DFT results

Q: What does r2SCAN give for LiPaUO<sub>6</sub> (P3<sub>1</sub>12)?
A: The unit cell volume (Z = 3) is 328.1 Å³.

Task: estimate the r2SCAN+rVV10 result for Ag<sub>3</sub>AlP<sub>2</sub> (Cmce).
Answer: unit cell volume (Z = 8) 872.6 Å³ and volume per atom 18.18 Å³